Calculated properties

At the r²SCAN+rVV10 level, TiCu5 (space group Cmmm) shows a unit cell volume (12 atoms) of 146.4 Å³.
According to PBEsol+D3(BJ), PbZn7S7Se (space group P3m1) has a unit cell volume (Z = 1) of 323.7 Å³ and a volume per atom of 20.23 Å³.
At the rVV10 level, Bi3S4 (space group R-3m) shows a unit cell volume (hexagonal axes) of 569.7 Å³, a number of formula units Z of 3 and a volume per atom of 27.13 Å³.
According to r2SCAN, NbTlSBr4 (space group C2) has a unit cell volume of 442.1 Å³ and a number of formula units Z of 2.
At the PBE+D3(BJ) level, Ga3InSe3S (space group P3m1) shows a unit cell volume (8 atoms) of 197.2 Å³.
According to r²SCAN+D4, trigonal Te (space group P3121) has a unit cell volume of 104.6 Å³, a number of atoms in the cell of 3 and a volume per atom of 34.85 Å³.
According to r²SCAN+rVV10, K2PdBrCl3 (space group Amm2) has a unit cell volume of 406.6 Å³ and a number of formula units Z of 2.
According to r2SCAN, CuGa2VN4 (space group Pmn21) has a unit cell volume of 179.8 Å³ and a number of atoms in the cell of 16.
At the PBE level, TbFeGe (space group P-6m2) shows a unit cell volume (15 atoms) of 287.6 Å³.
According to r²SCAN+rVV10, Ba2Cd3Bi4 (space group Cmce) has a unit cell volume (Z = 4) of 1135 Å³.
At the WC level, Al9Nb2W (space group Fmmm) shows a unit cell volume of 740.5 Å³ and a number of atoms in the cell of 48.
According to PET-MAD-S 1.6 (machine-learned potential), B10N8AsP (space group C222) has a unit cell volume of 276.2 Å³ and a number of atoms in the cell of 40.
According to r²SCAN+U, Ti4FeMgO10 (space group Amm2) has a unit cell volume of 368.3 Å³ and a number of atoms in the cell of 32.
According to r2SCAN, Sr3Cu2(CN2)N2 (space group P-4m2) has a unit cell volume of 164.8 Å³, a number of formula units Z of 1 and a volume per atom of 16.48 Å³.
At the MACE-MPA-0+D3(BJ) (machine-learned potential) level, wolframite-type TaScO4 shows a unit cell volume of 141.1 Å³, a number of atoms in the cell of 12 and a volume per atom of 11.76 Å³.
At the OFR2 level, CuMgSi (space group P4/nmm) shows a unit cell volume (6 atoms) of 92.70 Å³.